Calculated properties

formula & symmetry & case & functional & result \\
\hline
Cs$_{2}$PdBr$_{5}$ & I4/mmm & compare: elements & DFT (PBEsol) & GGA-PBEsol atomic volume 36.38 A^3/atom; PBEsol formation energy -1.123 eV/atom \\
YNiSi$_{2}$ & Cmcm & - & r²SCAN, harmonic & lowest optical phonon frequency ω$_{opt}$(Γ) in r2SCAN (< 0 if imaginary) 124 cm-1; highest optical phonon frequency at the Gamma point calculated with r2SCAN without LO/TO splitting 423 cm-1; lowest cell-doubling phonon frequency (r2SCAN, negative if imaginary) 70 cm-1; frequency of the leading phonon instability in r²SCAN (negative, 0 if no mode is unstable) 0 cm-1; phonon cutoff frequency from r2SCAN 423 cm-1; average phonon frequency ⟨ω⟩ calculated with r2SCAN 237 cm-1 \\